We ran r2SCAN+rVV10 on Fm-3m PtIn2(111) on P6/mmm SrAg5(0001) and found that its work of separation is 1.59 J/m², its shortest distance across is 2.64 Å and its contact potential is -0.07 eV. We ran r2SCAN+U+rVV10 on CsKMoBr6 (P312) and found that its electrons per atom (filled shells, Br 4p) is 5.5 and its band centre from the valence band top (filled shells, Br 4p) is -1.30 eV. We ran r2SCAN+D3(BJ) on rhombohedral CdCN₂ (R3̄m, rhombohedral) (+2.4% shear, axes [112̄0] and [11̄00]) and found that its lowest optical phonon at the zone centre (negative if imaginary) is 195.6 cm⁻¹, its mean electronic relative permittivity is 4.153 and its long-wavelength refractive index (mean over directions) is 2.038. We ran DFT (r2SCAN) on monoclinic FeV₂S₄ (C2/m, monoclinic) and found that its volume is 16.6 Å³/atom. When CaLa2Ni9 (R3m) is calculated with DFT (r2SCAN), the states at the Fermi level is 0.64 per eV per atom. We ran r2SCAN+rVV10 on monoclinic ordered SnSe₀.₅S₁.₅ (Pm, monoclinic) and found that its bulk over shear modulus is 1.58, its longitudinal sound speed is 3.64 km/s, its transverse sound speed is 2.13 km/s, its mean sound speed is 2.37 km/s, its Debye temperature is 244 K and its minimum lattice thermal conductivity is 0.53 W/(m K). When NbMoPt6 (Pmm2) is calculated with DFT (r2SCAN), the states at the Fermi level per eV per atom of its element (Nb 4d) is 0.52, the states at the Fermi level per eV per atom of its element (Mo 4d) is 1.14 and the states at the Fermi level per eV per atom of its element (Pt 5d) is 0.35. We ran DFT (r2SCAN) on hexagonal Ba₃Be₂ZnSi₃ (P6̄2m, hexagonal) and found that its shear modulus is 36 GPa and its Young's modulus is 87 GPa. When amorphous 54.5PbO·16.4Nb₂O₅·24.2HfO₂·4.8Bi₂O₃ is calculated with r2SCAN with HSE06's shift (remark: a learned potential made the glass), the calculated Tauc gap is 3.53 eV and the refractive index at 633 nm is 2.298. When ZnS(110) (F4̄3m) covered by SiGe(110) (F4̄3m) is calculated with r2SCAN+rVV10 with dielectric-dependent hybrid r2SCAN band edges (remark: not checked against measurements), the valence offset (film less substrate) is 2.53 eV. When YSe(100) (Fm3̄m) on Ir₃Ge₇(100) (Im3̄m) is calculated with r2SCAN+rVV10, the work of separation is 1.95 J/m², the shortest distance across is 2.54 Å and the contact potential is -1.45 eV. When Ti4NbC3N2 (R-3m) is calculated with DFT (r2SCAN), the lattice constant a is 3.056 Å and the lattice constant c is 37.49 Å. We ran AM05 on hexagonal Sc₃In and found that its energy of formation is -0.32 eV/atom. When tetragonal Ba₈Bi₄O₃ (001) (I4/mmm, tetragonal) is calculated with DFT (r2SCAN) (remark: on the Ba side of (001), O next to Ba, H to Bi), the energy of H2O's fragments side by side in r2SCAN is -0.21 eV. We ran DFT (r2SCAN) on trigonal Rb₂K₆Au₂O (P3̄1m, trigonal) and found that its reflectance (450 nm) is 4 %, its reflectance (550 nm) is 22 %, its reflectance (633 nm) is 39 % and its reflectance (650 nm) is 44 %. We ran r2SCAN + spin-orbit coupling on holes in PdSi3P2 (P1) (remark: The undoped crystal's own electrons and holes change the coefficient by 10 μV/K or more up to 10¹⁸ per cm³ at 300 K, up to 10¹⁹ at 600 K and up to 10²⁰ at 900 K, and the second set's often at heavier doping and lower temperature too. Those values, of which some even have their sign reversed, hang on the gap, and on giving electrons and holes the same relaxation time. r2SCAN usually makes a gap too narrow. HSE06 gives these bands a gap of 0.35 eV) and found that its highest power factor over relaxation time (300 K) is 12 ×10¹⁰ W/(m K² s), its highest power factor over relaxation time (600 K) is 32 ×10¹⁰ W/(m K² s) and its highest power factor over relaxation time (900 K) is 52 ×10¹⁰ W/(m K² s). We ran r2SCAN+U, at the ground state's structure on rhombohedral Cs₂KYH₆ (R3̄m, rhombohedral) and found that its estimated depth of Ce³⁺'s 5d level below the conduction band is 0.94 eV. We ran DFT-PBEsol on orthorhombic AcTaO₄ (Cmc2₁, orthorhombic) and found that its bulk modulus is 143 GPa. When n-type carriers in tetragonal Cs₃PtH₅ (P4/mbm, tetragonal) is calculated with r2SCAN + spin-orbit coupling, the highest power factor over relaxation time (300 K) is 8.6 ×10¹⁰ W/(m K² s), the highest power factor over relaxation time (600 K) is 22 ×10¹⁰ W/(m K² s) and the highest power factor over relaxation time (900 K) is 34 ×10¹⁰ W/(m K² s). We ran DFT (r2SCAN) on orthorhombic K₅CuO₂(CO₃) (Aem2, orthorhombic) and found that its mean electron mass is 1.40 m_e. When Mg on Sc's site in ScAlCO (P63mc) is calculated with r2SCAN with HSE06 band edges, the unpaired electrons (charge 0) is 1 and the unpaired electrons (charge -1) is 0.00. We ran DFT (r2SCAN) on monoclinic Na₃PaPu₂S₆ (C2/m, monoclinic) and found that its site moments (Pa) is 1.03 μB and its site moments (Pu) is 4.98 μB. We ran r2SCAN and r2SCAN+rVV10 on tetragonal LiReO₂F₄ (P4̄2₁m, tetragonal) and found that its largest Pockels coefficient is 0.58 pm/V, its largest n3r is 2.47 pm/V and its largest n3r over the permittivity along the field is 0.38 pm/V. We ran DFT (r2SCAN) on L10 NiFe and found that its density of states within about 0.2 eV of the Fermi level is 0.627 states/eV per atom, its spin polarisation near the Fermi level is -52.72 % and its largest spin moment on one atom is 2.962 μB. In the lab, Fe0.5Ni0.5 (alloy, Fm-3m) shows an ordered moment of 2.54 μB (single crystal, for Fe, 300 K, disordered, neutron scattering).